Calculated properties

Calculations on triclinic MgCrV(PO$_{4}$)$_{2}$F$_{2}$ (P1) with r²SCAN+U yield an electron mass (at 3° from a) of 1.8 m_e and an electron mass (at 4° from the normal to the ac plane) of 19 m_e. With r²SCAN+U, we obtain for orthorhombic RbCeF$_{4}$ (Pnma) an electron mass (along b) of 29 m_e.